Simulation summary

| Formula | Symmetry | Functional | Remark | Energy of mixing from AgAsO3 and AgBiO3 in the C2/m structure [meV/atom] |
|---|---|---|---|---|
| Ag2BiAsO6 | No. 5 | SevenNet-0 (machine-learned potential) | doubtful: the cell and its end members may not have kept one structure | 19.07 |